ZrMo (Imma); r2SCAN; volume of the unit cell 150.8 Å³; number of atoms in the cell 8
SnHgCuAgTe4 (#82); PBEsol; unit-cell volume (Z = 2) 496.2 Å³